| formula | symmetry | theory | result |
|---|---|---|---|
| Mg4Ir2GaSi | P-6m2 | r²SCAN | mean Bader basin volume V_Bader of Mg 6.3 Å3; mean Bader basin volume V_Bader of Ir 37.3 Å3; mean Bader basin volume V_Bader of Ga 17.9 Å3; mean Bader basin volume V_Bader of Si 18.6 Å3 |
| CaLaZnGe | F-43m | r²SCAN | mean Bader basin volume V_Bader of Ca 14.7 Å3; mean Bader basin volume V_Bader of La 24.6 Å3; mean Bader basin volume V_Bader of Zn 27.0 Å3; mean Bader basin volume V_Bader of Ge 34.2 Å3 |
| C14H10N2O2 | P-1 | r2SCAN+rVV10 | mean Bader basin volume V_Bader of C 9.3 Å3; mean Bader basin volume V_Bader of H 6.2 Å3; mean Bader basin volume V_Bader of O 16.7 Å3; mean Bader basin volume V_Bader of N 15.9 Å3 |
| V2Fe4Al3 | P-3m1 | r²SCAN | mean Bader basin volume V_Bader of V 10.6 Å3; mean Bader basin volume V_Bader of Fe 16.2 Å3; mean Bader basin volume V_Bader of Al 8.4 Å3 |
| BaTiPt | P4/nmm | r²SCAN | mean Bader basin volume V_Bader of Ba 30.8 Å3; mean Bader basin volume V_Bader of Ti 12.0 Å3; mean Bader basin volume V_Bader of Pt 36.8 Å3 |
| Ca2Pd5Ga4 | Fmmm | r²SCAN | mean Bader basin volume V_Bader of Ca 14.6 Å3; mean Bader basin volume V_Bader of Pd 22.2 Å3; mean Bader basin volume V_Bader of Ga 16.7 Å3 |
| BaP2TeO8 | R32 | r²SCAN | mean Bader basin volume V_Bader of Ba 24.4 Å3; mean Bader basin volume V_Bader of P 2.8 Å3; mean Bader basin volume V_Bader of Te 14.2 Å3; mean Bader basin volume V_Bader of O 15.2 Å3 |
| Ca2NiIr | R3m | r2SCAN+rVV10 | mean Bader basin volume V_Bader of Ca 25.5 Å3; mean Bader basin volume V_Bader of Ni 20.4 Å3; mean Bader basin volume V_Bader of Ir 34.6 Å3 |
| Cs6CdS4 | P6_3mc | r2SCAN+rVV10 | mean Bader basin volume V_Bader of Cs 38.0 Å3; mean Bader basin volume V_Bader of Cd 20.0 Å3; mean Bader basin volume V_Bader of S 37.4 Å3 |
| CsNpI4 | C2/c | r2SCAN+U | mean Bader basin volume V_Bader of Cs 41.8 Å3; mean Bader basin volume V_Bader of Np 24.3 Å3; mean Bader basin volume V_Bader of I 56.3 Å3 |
| Mo6Ga31 | P-1 | r²SCAN | mean Bader basin volume V_Bader of Mo 16.3 Å3; mean Bader basin volume V_Bader of Ga 17.5 Å3 |
| C15H11NO2S6 | P-1 | r2SCAN+rVV10 | mean Bader basin volume V_Bader of C 9.5 Å3; mean Bader basin volume V_Bader of H 6.2 Å3; mean Bader basin volume V_Bader of O 14.6 Å3; mean Bader basin volume V_Bader of N 16.0 Å3; mean Bader basin volume V_Bader of S 25.4 Å3 |
| GdFe(CN)6·4H2O | Cmcm | r2SCAN+rVV10 | mean Bader basin volume V_Bader of Gd 14.2 Å3; mean Bader basin volume V_Bader of Fe 7.7 Å3; mean Bader basin volume V_Bader of C 10.8 Å3; mean Bader basin volume V_Bader of O 19.2 Å3; mean Bader basin volume V_Bader of N 20.1 Å3; mean Bader basin volume V_Bader of H 2.1 Å3 |
| Cr2GaN | P6_3/mmc | r²SCAN | mean Bader basin volume V_Bader of Cr 9.9 Å3; mean Bader basin volume V_Bader of Ga 16.9 Å3; mean Bader basin volume V_Bader of N 9.7 Å3 |
| Ba2AgInTe5 | Cmc2_1 | r2SCAN+rVV10 | mean Bader basin volume V_Bader of Ag 27.4 Å3; mean Bader basin volume V_Bader of Ba 29.7 Å3; mean Bader basin volume V_Bader of In 23.8 Å3; mean Bader basin volume V_Bader of Te 44.5 Å3 |
| Cu8Zn2Ga | Immm | r²SCAN | mean Bader basin volume V_Bader of Cu 12.5 Å3; mean Bader basin volume V_Bader of Zn 13.7 Å3; mean Bader basin volume V_Bader of Ga 12.4 Å3 |
| Rb3Ag2F9 | P-3m1 | r²SCAN | mean Bader basin volume V_Bader of Rb 24.9 Å3; mean Bader basin volume V_Bader of Ag 12.2 Å3; mean Bader basin volume V_Bader of F 15.5 Å3 |
| ScTiCoIr | F-43m | r²SCAN | mean Bader basin volume V_Bader of Sc 9.5 Å3; mean Bader basin volume V_Bader of Ti 9.9 Å3; mean Bader basin volume V_Bader of Co 15.8 Å3; mean Bader basin volume V_Bader of Ir 25.5 Å3 |
| Ba2Pd2Bi | Immm | r2SCAN+rVV10 | mean Bader basin volume V_Bader of Ba 26.9 Å3; mean Bader basin volume V_Bader of Pd 26.0 Å3; mean Bader basin volume V_Bader of Bi 35.5 Å3 |
| La2NiSe | Cmcm | r2SCAN+rVV10 | mean Bader basin volume V_Bader of La 24.2 Å3; mean Bader basin volume V_Bader of Ni 23.7 Å3; mean Bader basin volume V_Bader of Se 31.2 Å3 |
| Ti8MnCu3 | P4/mmm | r²SCAN | mean Bader basin volume V_Bader of Mn 19.1 Å3; mean Bader basin volume V_Bader of Cu 18.1 Å3 |
| C26H22N4O4 | P-1 | r2SCAN+rVV10 | mean Bader basin volume V_Bader of C 10.2 Å3; mean Bader basin volume V_Bader of H 6.0 Å3; mean Bader basin volume V_Bader of O 18.0 Å3; mean Bader basin volume V_Bader of N 14.4 Å3 |
| Ti3V3Ga2 | R32 | r²SCAN | mean Bader basin volume V_Bader of Ti 12.1 Å3; mean Bader basin volume V_Bader of V 14.7 Å3; mean Bader basin volume V_Bader of Ga 20.4 Å3 |
| PuTcB2 | Pnma | r²SCAN | mean Bader basin volume V_Bader of Pu 17.6 Å3; mean Bader basin volume V_Bader of Tc 15.3 Å3; mean Bader basin volume V_Bader of B 8.8 Å3 |
| TiPd6Al | P4/mmm | r²SCAN | mean Bader basin volume V_Bader of Ti 9.5 Å3; mean Bader basin volume V_Bader of Pd 16.6 Å3; mean Bader basin volume V_Bader of Al 7.7 Å3 |
| ScMgIr | P-62m | r²SCAN | mean Bader basin volume V_Bader of Sc 11.6 Å3; mean Bader basin volume V_Bader of Mg 5.9 Å3; mean Bader basin volume V_Bader of Ir 37.2 Å3 |
| Ga3Ge | Pm-3m | r²SCAN | mean Bader basin volume V_Bader of Ga 17.5 Å3; mean Bader basin volume V_Bader of Ge 20.0 Å3 |
| Sc2Rh3Si | R-3m | r²SCAN | mean Bader basin volume V_Bader of Sc 10.9 Å3; mean Bader basin volume V_Bader of Rh 19.9 Å3; mean Bader basin volume V_Bader of Si 12.8 Å3 |
| Cd2ZnAsI3 | Pm | r2SCAN+rVV10 | mean Bader basin volume V_Bader of Cd 23.6 Å3; mean Bader basin volume V_Bader of Zn 17.1 Å3; mean Bader basin volume V_Bader of As 32.4 Å3; mean Bader basin volume V_Bader of I 49.4 Å3 |
| PdPt7 | Fm-3m | r²SCAN | mean Bader basin volume V_Bader of Pd 13.5 Å3; mean Bader basin volume V_Bader of Pt 15.5 Å3 |
| RbYSi2O6 | C2/c | r²SCAN | mean Bader basin volume V_Bader of Rb 21.8 Å3; mean Bader basin volume V_Bader of Y 12.5 Å3; mean Bader basin volume V_Bader of Si 2.9 Å3; mean Bader basin volume V_Bader of O 15.9 Å3 |
| K2MnCr2Te6 | C2/m | r2SCAN+rVV10 | mean Bader basin volume V_Bader of K 23.3 Å3; mean Bader basin volume V_Bader of Mn 12.5 Å3; mean Bader basin volume V_Bader of Cr 12.3 Å3; mean Bader basin volume V_Bader of Te 41.7 Å3 |